DFT results

Crystal & Symmetry & System & Functional & Remark & Result \\
\hline
Ra2ZnF6 & P-3m1 & - & PET-MAD-S 1.6 (machine-learned potential) & - & formation enthalpy -3.70 eV per atom \\
tantalum-oxygen glass (28.6 at.% Ta and 71.4 at.% O) & - & point defect Cu_i & HSE06 hybrid DFT & this method missed its lab check; a learned potential made the glass; only 2 of 6 sites gave a value & spread (1σ) across sites of the vertical defect level above Ev for charge -1 to 0 0.21 eV \\
Ba2PdCu & R3m & - & r2SCAN+rVV10 & - & rigidity modulus 7 GPa; Young's modulus E 18 GPa \\
Li3H3As2 & Pm & - & N12 & - & lowest Γ-point phonon frequency excluding acoustic modes (imaginary reported as negative) -146.7 cm^-1; average electronic part of the relative permittivity 4.945; n_avg (long-wavelength limit, mean over directions) 2.224 \\
Ba13Mg2 & P-1 & - & r2SCAN meta-GGA & - & C44 6.2 GPa; C55 4.9 GPa; C66 6.7 GPa; C14 -0.1 GPa; C15 -0.7 GPa; C16 1.1 GPa \\
PmInSnBr6 & P-31c & - & r2SCAN+rVV10 & 4f levels left out & convex hull distance ΔE_hull 61 meV/atom; calculated density 4.30 g/cm3; E_form (SOC) -1.343 eV per atom \\
Si3GeO8 & Cc & - & r2SCAN meta-GGA & - & average electronic part of the relative permittivity 2.624; n_avg (long-wavelength limit, mean over directions) 1.620 \\
BaZnBi2 & P4/nmm & - & r2SCAN+rVV10 & - & minimum Zn–Bi interatomic distance 2.84 Å; smallest bismuth–bismuth separation d_min 3.26 Å; minimum Ba–Bi interatomic distance 3.56 Å \\
RbSrIrH6 & F-43m & - & AM05+SOC & - & V/N 13.7 A^3/atom \\
NbPtGe (012) surface & Pnma & - & r2SCAN meta-GGA & - & surface energy γ 1.66 J m-2 \\
AlN & - & calcium interstitial migration, q=+2 & HSE06 hybrid DFT & this method missed its lab check & migration energy barrier Em within the (0 0 1) plane 0.74 eV \\
CaPtAu3 & Cmcm & - & r2SCAN meta-GGA & - & EFG Vzz (Ca) 2.76 ×10²¹ V/m²; ηQ(Ca) 0.60; Ca quadrupolar coupling constant CQ (absolute value) 2.72 MHz; max. NQR freq. (Ca) 0.561 MHz \\
C34H28Cl4Cu2N2O8 & P-1 & - & HSE06 hybrid DFT & - & calculated electronic band gap 4.01 eV \\
CaGaPb & P63/mmc & - & rMS-RPBEl & - & formation enthalpy -0.42 eV per atom \\
KSi2BO6 & P212121 & - & r2SCAN meta-GGA & - & electron Fröhlich parameter αe 2.58; electron polaron stabilization energy 185 meV; electron polaron mass 0.88 m_e; Fröhlich electron-phonon coupling parameter for holes 15.8; effective longitudinal optical phonon frequency 69 meV \\
BaSrSiO4 & P212121 & at 600 K & r2SCAN meta-GGA & - & lattice thermal conductivity κL 1.1 W m⁻¹ K⁻¹; κL (isotopically pure) 1.1 W m⁻¹ K⁻¹; lattice thermal conductivity κL for 100 nm grains 0.99 W m⁻¹ K⁻¹; phonon thermal diffusivity 0.41 mm²/s; heat capacity at constant volume (Cv) 2.55 MJ/(m³ K); heat-capacity-weighted relative anharmonic linewidth (% of phonon frequency) 6.4 \\
CaCuGe2O6 & P21/c & at 300 K & r2SCAN meta-GGA & - & third- to second-order force ratio F3/F2 in percent at classical thermal displacements 15; four-phonon scattering as a percentage of all scattering of heat-carrying phonons 9; tunnelling contribution as a percentage of thermal conductivity 18 \\
alpha-quartz GeO2 & P3121 & Hf on Ge's site next to Si on Ge's site & HSE06 hybrid DFT & - & net magnetic moment of the defect with charge +1 1 μ_B; net magnetic moment of the defect with charge 0 0 μ_B \\
Ag2ZnP2O7 & P42/mnm & - & r2SCAN meta-GGA & - & number of electrons in occupied 4d states per Ag atom 10; occupied Ag 4d band centre relative to the VBM -0.88 eV; number of electrons in occupied 3d states per Zn atom 9.9; occupied Zn 3d band centre relative to the VBM -4.57 eV; number of electrons in occupied 3p states per P atom 1.1; occupied P 3p band centre relative to the VBM -6.01 eV \\
Cu2MgGeSe4 & I-4 & - & r2SCAN+rVV10 & - & calculated density 5.02 g/cm3; E_hull (compound itself excluded from the hull) 31 meV/atom; cohesive energy Ec 3.68 eV per atom \\
BaSi7P10 & P1 & - & r2SCAN meta-GGA & - & max. EO coefficient rij 6.05 pm/V; maximum n³r 197 pm/V; maximum electro-optic figure of merit n³r/ε (ε along the field) 13.9 pm/V \\
Cs2Pb2ICl5 & Amm2 & - & r2SCAN+rVV10 shifted to the HSE06 gap & - & calculated E_onset − Eg 0.05 eV; E_onset (direct absorption, α = 10/μm) 3.47 eV; linear absorption coefficient (direct transitions, 589 nm) 0.00 per μm; maximum theoretical PV efficiency for a 0.5-micrometer-thick absorber (direct absorption only) 7.1 % \\
CaLaNiCu (110) surface & Amm2 & film thickness 8.5 Å & DFT (PBEsol) & - & work function 3.04 eV \\
Fe3Co5 & Amm2 & - & r2SCAN meta-GGA & - & plasma frequency ωp 6.83 eV; vF,rms 5.58 ×10⁵ m/s; bulk resistivity × electron mean free path 7.99 ×10⁻¹⁶ Ω m²; smallest intraband plasma frequency 6.70 eV; maximum plasma energy ħω_p 6.93 eV; product of resistivity and electron mean free path along the most favourable axis 7.57 ×10⁻¹⁶ Ω m² \\
C20H24Cd2Cl4N2O4 & P-1 & - & r2SCAN+rVV10 & - & calculated Eg^dir 2.31 eV \\
ErAsTe & Pnma & - & r2SCAN meta-GGA & - & occupied Te 5s band centre relative to the VBM -11.32 eV; number of electrons in occupied 5p states per Te atom 4.4; occupied Te 5p band centre relative to the VBM -2.85 eV \\
VW4Mo & C2/m & - & r2SCAN meta-GGA & - & C44 121 GPa; C55 135 GPa; C66 121 GPa; C15 21.9 GPa; C25 0.3 GPa; C35 -21.4 GPa \\
Y2Mo3O12 & Pba2 & - & r2SCAN meta-GGA & - & highest phonon frequency ω_max 1005 cm^-1; highest Γ-point LO phonon wavenumber 1005 cm^-1; average phonon frequency ⟨ω⟩ 377 cm^-1; Debye temperature from the mean phonon frequency 723 K; widest gap in the phonon density of states 332 cm^-1; E_ZPE 70.1 meV/atom \\
Bi2PdZrO6 & C2 & point defect Pd_Bi, at the defect's most favorable μ limit & r2SCAN with HSE06 band edges & - & formation energy in the +1 charge state with the Fermi level at the valence band maximum 2.82 eV; formation energy in the -1 charge state with the Fermi level at the valence band maximum 2.64 eV; formation energy in the -2 charge state with the Fermi level at the valence band maximum 3.65 eV; formation energy in the -3 charge state with the Fermi level at the valence band maximum 5.74 eV \\
Na2CdGeF8 & Cmmm & - & r2SCAN meta-GGA & - & convex hull distance ΔE_hull 65 meV/atom; cohesive energy Ec 3.94 eV per atom; calculated density 3.89 g/cm3 \\
C7H8S & P21/c & - & r2SCAN+rVV10 & - & mean atoms-in-molecules (AIM) charge on C -0.05 e; mean atoms-in-molecules (AIM) charge on H 0.05 e; mean atoms-in-molecules (AIM) charge on S -0.01 e \\
Pr2Ti2O5S2 & I4/mmm & - & r2SCAN meta-GGA & - & EFG Vzz (Ti) 2.42 ×10²¹ V/m²; ηQ(Ti) 0.00; Ti quadrupolar coupling constant CQ (absolute value) 14.5 MHz; max. NQR freq. (Ti) 3.10 MHz \\